First-principles data

formula; symmetry; method; result
Sc5TiIr6; Immm; r²SCAN; "nearest neighbours (Ti–Ir) 2.70 Å; nearest neighbours (Sc–Ir) 2.74 Å"
MgMnO2; Pmmn; r2SCAN+U; "nearest neighbours (Mg–O) 2.10 Å; nearest neighbours (Mn–O) 2.17 Å"
dibenzotetrathiafulvalene; P2/c; r2SCAN+rVV10; "nearest neighbours (C–H) 1.08 Å; nearest neighbours (C–C) 1.35 Å; nearest neighbours (C–S) 1.75 Å"
Heusler ScNi2In; -; r²SCAN; "nearest neighbours (Ni–In) 2.69 Å; nearest neighbours (Sc–Ni) 2.69 Å"